MS0 run on silver lead chloride Ag2PbCl4 (C2/m, no. 12) finished: volume of the unit cell = 394.9 Å³, number of atoms in the cell = 14, volume per atom = 28.21 Å³
DFT (r2SCAN) run on Rb2CuV2O4(PO4)2 (P21/c, no. 14) finished: volume of the unit cell (Z = 2) = 539.6 Å³
DFT-PBEsol run on intermetallic CoPd (R-3m, no. 166) finished: volume of the unit cell (hexagonal axes) = 76.89 Å³, number of atoms in the cell = 6
SevenNet-0 (machine-learned potential) run on cesium iron fluoride CsFeF6 (R-3m, no. 166) finished: volume of the unit cell (hexagonal axes, 24 atoms) = 434.5 Å³, volume per atom = 18.11 Å³